- Ac2AgIn3 (Cm): r2SCAN meta-GGA position of the reflectivity dip 650 nm, reflectivity at the dip 53 %
- MgOSc2Ti (P4/mmm): r2SCAN meta-GGA position of the reflectivity dip 550 nm, reflectivity at the dip 44 %
- CHf3Sn (Cmcm): r2SCAN meta-GGA position of the reflectivity dip 470 nm, reflectivity at the dip 40 %
- Ca3ZrZn4 (P4/mmm): r2SCAN meta-GGA position of the reflectivity dip 520 nm, reflectivity at the dip 46 %
- CoFeSnTi (F-43m): r2SCAN meta-GGA position of the reflectivity dip 630 nm, reflectivity at the dip 47 %
- Au4CaSc (P4/mmm): r2SCAN meta-GGA position of the reflectivity dip 400 nm, reflectivity at the dip 35 %
- Ba2SrAg3 (P4/mmm): r2SCAN meta-GGA position of the reflectivity dip 670 nm, reflectivity at the dip 29 %
- La2PdPtSb2 (P3m1): r²SCAN+rVV10 position of the reflectivity dip 500 nm, reflectivity at the dip 38 %
- Cu9S8 (Fm-3m): r2SCAN meta-GGA position of the reflectivity dip 560 nm, reflectivity at the dip 26 %
- Cu3MnO6 (Cmmm): r²SCAN+U position of the reflectivity dip 630 nm, reflectivity at the dip 37 %
- B2 AuZn: r2SCAN meta-GGA position of the reflectivity dip 580 nm, reflectivity at the dip 65 %
- CaSc2Se4Y (P2/m): r2SCAN meta-GGA position of the reflectivity dip 480 nm, reflectivity at the dip 6 %
- MgPdSc (I4mm): r2SCAN meta-GGA position of the reflectivity dip 400 nm, reflectivity at the dip 36 %
- SbSeSn2 (P4/mmm): r²SCAN+rVV10 position of the reflectivity dip 570 nm, reflectivity at the dip 69 %
- C15 Fe2Lu (Fd-3m): r2SCAN meta-GGA position of the reflectivity dip 400 nm, reflectivity at the dip 46 %
- W5Si3 (I4/mcm): r2SCAN meta-GGA position of the reflectivity dip 510 nm, reflectivity at the dip 48 %
- Al2NY6 (Fm-3m): r2SCAN meta-GGA position of the reflectivity dip 540 nm, reflectivity at the dip 49 %
- Al4Au3La2Mg (P-4m2): r2SCAN meta-GGA position of the reflectivity dip 620 nm, reflectivity at the dip 48 %
- CoRhSi (P4/nmm): r2SCAN meta-GGA position of the reflectivity dip 550 nm, reflectivity at the dip 45 %
- Al3Pd2Ti (P4/mmm): r2SCAN meta-GGA position of the reflectivity dip 440 nm, reflectivity at the dip 41 %
- BaAgAuSn2 (I-4m2): r2SCAN meta-GGA position of the reflectivity dip 730 nm, reflectivity at the dip 42 %
- RuY4Zn3 (Pmmm): r2SCAN meta-GGA position of the reflectivity dip 740 nm, reflectivity at the dip 43 %
- ScNi2Si2 (P4/nmm): r2SCAN meta-GGA position of the reflectivity dip 550 nm, reflectivity at the dip 42 %
- BrIrLa (P-3m1): r²SCAN+rVV10 position of the reflectivity dip 470 nm, reflectivity at the dip 33 %
- HfAu8 (I4/mmm): r2SCAN meta-GGA position of the reflectivity dip 490 nm, reflectivity at the dip 39 %
- Ba2Au5Ga2 (P4/mmm): r2SCAN meta-GGA position of the reflectivity dip 480 nm, reflectivity at the dip 43 %
- Ca2InZn (P4/mmm): r2SCAN meta-GGA position of the reflectivity dip 550 nm, reflectivity at the dip 52 %
- ZrSnGe (Cmcm): r2SCAN meta-GGA position of the reflectivity dip 700 nm, reflectivity at the dip 54 %
- Ca3Ni2P3 (Cmcm): r2SCAN meta-GGA position of the reflectivity dip 460 nm, reflectivity at the dip 26 %
- S3Zr2 (P-31c): r2SCAN meta-GGA position of the reflectivity dip 560 nm, reflectivity at the dip 15 %
- BCuInRh2 (P4/mmm): r2SCAN meta-GGA position of the reflectivity dip 620 nm, reflectivity at the dip 43 %
- CoGaSn (F-43m): r2SCAN meta-GGA position of the reflectivity dip 630 nm, reflectivity at the dip 45 %